Computed values

| Compound | Symmetry | Case | Method | Remark | Result |
|---|---|---|---|---|---|
| ordered W0.5Mo0.5SSe | P2/m | - | HSE06+D3 | - | length of lattice vector a 5.547 angstrom; unit-cell edge length b 3.201 angstrom; c-axis length 12.84 angstrom; crystallographic density Dx 7.311 g/cm3; nearest-neighbor distance averaged over all atoms 2.427 angstrom; β angle of the conventional unit cell 90.01 deg |
| Ti3AuN | Cmcm | N-site P, 1 in 6 | r2SCAN meta-GGA | - | length of lattice vector a 3.151 angstrom; unit-cell edge length b 10.90 angstrom; c-axis length 8.499 angstrom; avg. dopant–NN distance (6 neighbors) 2.322 angstrom; change in cell volume per atom 3.453 % |
| Fe2PdAlC | P4/mmm | - | HSE06 hybrid DFT | doubtful | atomic volume 12.3 Å^3/atom |
| Cm2SiO4(CO3) | P-1 | - | r2SCAN meta-GGA | - | net magnetic moment 0.00 μB per formula unit |
| Ba2ZnAl5 | Cmcm | - | r2SCAN meta-GGA | - | Fermi-level DOS projected onto Ba 5d orbitals (per eV per Ba atom) 0.65; Fermi-level DOS projected onto Zn 3d orbitals (per eV per Zn atom) 0.008; Fermi-level DOS projected onto Al 3p orbitals (per eV per Al atom) 0.28 |
| ordered In0.5Ga0.5As | I-42d | In-on-Ga antisite defect, in the growth that favours it most | r²SCAN+rVV10 with HSE06 band edges | - | defect formation enthalpy with the Fermi energy at midgap 0.08 eV |
| TlNiSO4 | P2_1/m | - | r²SCAN+U | - | conduction-band density-of-states effective mass 1.2 m₀; Nc at 300 K 3.3e+19 cm^-3; energy distance to the next-lowest conduction band with the same spin orientation 0.39 eV; mh 0.82 m₀; hole density-of-states effective mass 4.7 m₀; valence band effective density of states Nv at 300 K 2.5e+20 cm^-3 |
| Ca3In2As4 | Pnnm | - | r²SCAN+rVV10 | - | magnetization M 0.00 μ_B/atom |